DFT results

At the DFT (r2SCAN) level, PdCuSbSe3 (P2_12_12_1) shows an effective hole mass parallel to a of 0.64 m_e, a mh* along c of 0.82 m_e and a hole effective mass along [010] of 1.6 m_e.

According to DFT (r2SCAN), PdCs2F5 (P4/mmm) has a mh* along c of 0.18 m_e.

At the DFT (r2SCAN) level, K2Ti(O2)F4·H2O (P2_1/c) shows a hole effective mass at 2° from the c axis of 6.4 m_e and a valence-band hole effective mass at an angle of 2° to the reciprocal axis a* of 9.6 m_e.

At the DFT (r2SCAN) level, Na2UW2O10 (P-1) shows a valence-band hole effective mass at an angle of 23° to the reciprocal axis a* of 3.2 m_e, a hole mass mh at 5° off the b-axis of 4.2 m_e and a mh at 20° to the (001) plane normal of 4.5 m_e.

At the r2SCAN+rVV10 level, ScBiBa2S5 (Cmc2_1) shows a mh* along c of 0.35 m_e, an effective hole mass parallel to a of 0.87 m_e and a hole effective mass along [010] of 20 m_e.

At the r2SCAN+U level, CrMgAs2O7 (P2_1/c) shows a mh at 14° to the (001) plane normal of 14 m_e.

According to r2SCAN+rVV10, C16H13N3O4S2 (P-1) has a hole effective mass along [010] of 2.0 m_e.

According to DFT (r2SCAN), AgGd2KS4 (Cmcm) has an effective hole mass parallel to a of 0.40 m_e, a mh* along c of 1.6 m_e and a hole effective mass along [010] of 8.3 m_e.